First-principles data

Formula & Space group & Method & Result \\
\hline
CaAgBi & P6$_{3}$/mmc & r2SCAN+rVV10 & resistivity times mean free path along worst axis 822 ×10⁻¹⁶ Ω m² \\
Ca8Ga2Sn & C2/m & r2SCAN & resistivity times mean free path along worst axis 57.1 ×10⁻¹⁶ Ω m²; spin polarisation of current 48 % \\
La$_{3}$Sn$_{7}$ & Cmmm & r2SCAN & resistivity times mean free path along worst axis 31.5 ×10⁻¹⁶ Ω m² \\
RhAg$_{2}$Zn$_{5}$ & I4/mmm & r2SCAN & resistivity times mean free path along worst axis 18.2 ×10⁻¹⁶ Ω m² \\
AgZn$_{4}$Al$_{2}$ & R$\bar{3}$m & r2SCAN & resistivity times mean free path along worst axis 9.05 ×10⁻¹⁶ Ω m² \\
HfCu12 & I4/mmm & r2SCAN & resistivity times mean free path along worst axis 17.3 ×10⁻¹⁶ Ω m² \\
Ba$_{6}$Au$_{3}$O & Cmc2$_{1}$ & r2SCAN & resistivity times mean free path along worst axis 72.0 ×10⁻¹⁶ Ω m² \\
Ag$_{6}$SnSb & Pmm2 & r2SCAN & resistivity times mean free path along worst axis 23.6 ×10⁻¹⁶ Ω m² \\
Sr$_{2}$Au$_{7}$Ge & P$\bar{4}$m2 & r2SCAN & resistivity times mean free path along worst axis 35.9 ×10⁻¹⁶ Ω m² \\
Cu$_{5}$Si & Cm & r2SCAN & resistivity times mean free path along worst axis 11.1 ×10⁻¹⁶ Ω m² \\
Pd$_{2}$AsO$_{4}$ & P$\bar{1}$ & r2SCAN & resistivity times mean free path along worst axis 191 ×10⁻¹⁶ Ω m²; spin polarisation of current -34 % \\
YNpAs$_{2}$ & P4/mmm & r2SCAN & resistivity times mean free path along worst axis 85.5 ×10⁻¹⁶ Ω m² \\
ZnGa8Al6 & P-3 & r2SCAN & resistivity times mean free path along worst axis 14.1 ×10⁻¹⁶ Ω m² \\
Fe5Ga2Si & I4/mmm & r2SCAN & resistivity times mean free path along worst axis 19.1 ×10⁻¹⁶ Ω m² \\
Y$_{2}$ScCu$_{3}$ & P4/mmm & r2SCAN & resistivity times mean free path along worst axis 15.4 ×10⁻¹⁶ Ω m² \\
Ni$_{9}$Rh$_{2}$Cu & P4/mmm & r2SCAN & resistivity times mean free path along worst axis 11.0 ×10⁻¹⁶ Ω m²; spin polarisation of current 44 % \\
Sc$_{3}$CuAl$_{3}$Sn$_{2}$ & P$\bar{6}$2m & r2SCAN & resistivity times mean free path along worst axis 21.8 ×10⁻¹⁶ Ω m² \\
V$_{6}$Cr$_{5}$Mn & Immm & r2SCAN & resistivity times mean free path along worst axis 8.13 ×10⁻¹⁶ Ω m²; spin polarisation of current -30 % \\
Mg$_{6}$MnPt$_{5}$ & Immm & r2SCAN & resistivity times mean free path along worst axis 22.6 ×10⁻¹⁶ Ω m²; spin polarisation of current 33 % \\
Sc$_{3}$HfPt$_{4}$ & Pmmm & r2SCAN & resistivity times mean free path along worst axis 12.1 ×10⁻¹⁶ Ω m² \\
NiPtCu$_{6}$ & P4/mmm & r2SCAN & resistivity times mean free path along worst axis 9.02 ×10⁻¹⁶ Ω m² \\
Ba$_{8}$NiAg$_{2}$ & C2/m & r2SCAN+rVV10 & resistivity times mean free path along worst axis 70.7 ×10⁻¹⁶ Ω m²; spin polarisation of current -28 % \\
Hf$_{3}$Ti$_{4}$Sn$_{2}$ & C2/m & r2SCAN & resistivity times mean free path along worst axis 66.9 ×10⁻¹⁶ Ω m² \\
Ca6CuN & C2/m & r2SCAN+rVV10 & resistivity times mean free path along worst axis 28.1 ×10⁻¹⁶ Ω m² \\